First-principles data

crystal & symmetry & method & remark & result \\
\hline
Cd4SeS3 & Pmn21 & HSE & - & calculated E$_{g}$ 2.04 eV \\
WSi$_{2}$/Si(111) metal-semiconductor junction, with Ga segregated at the interface & - & r²SCAN with HSE06 band edges & this method failed its lab check & n-type Schottky barrier 0.65 eV; p-type Schottky barrier 0.47 eV \\
CdZn3O4 & Pmn21 & r²SCAN + spin-orbit coupling & The undoped crystal's own electrons and holes change the coefficient by 10 μV/K or more up to 10¹⁹ per cm³ at 900 K, and the second set's often at heavier doping and lower temperature too. Those values, of which some even have their sign reversed, hang on the gap, and on giving electrons and holes the same relaxation time. r2SCAN usually makes a gap too narrow. HSE06 gives these bands a gap of 1.98 eV & S$_{undoped}$(600 K) -542 uV/K; S$_{undoped}$(900 K) -355 uV/K \\
Sr$_{3}$TiTaO$_{7}$ & Imm2 & r²SCAN+U & - & number of electrons in occupied 3d states per Ti atom 2.1; DOS-weighted average of E − E$_{F}$ over occupied Ti 3d states -4.98 eV; number of electrons in occupied 5d states per Ta atom 2.6; DOS-weighted average of E − E$_{F}$ over occupied Ta 5d states -7.22 eV; number of electrons in occupied 2p states per O atom 5.1; DOS-weighted average of E − E$_{F}$ over occupied O 2p states -5.76 eV \\
ordered Ba$_{0.5}$Sr$_{0.5}$In$_{3}$ & P$\bar{6}$m2 & r²SCAN & metallic, and in good metals electrons carry most of the heat & bulk modulus divided by modulus of rigidity 4.43; speed of sound (longitudinal) 2.55 km s⁻¹; transverse elastic wave velocity v$_{t}$ 1.06 km s⁻¹; mean acoustic wave velocity 1.20 km s⁻¹; T$_{Debye}$ 114 K; minimum lattice thermal conductivity κ$_{min}$ 0.27 W m⁻¹ K⁻¹ \\
Cu$_{23}$Ag$_{17}$ & P1 & r²SCAN & - & bulk modulus 127 GPa \\
Cu$_{3}$MoO$_{3}$ & Amm2 & r²SCAN & - & net spin moment 0.00 μB/atom \\
Mg$_{4}$PdCu$_{2}$ & R$\bar{3}$m & r²SCAN & - & ΔE$_{f}$ -0.22 eV/atom \\